r2SCAN run on Ba2NiSi3 (P-62m) finished: unit cell volume (18 atoms) = 439.6 Å³
LDA run on ScTaO4 (Cmmm) finished: unit cell volume (12 atoms) = 137.8 Å³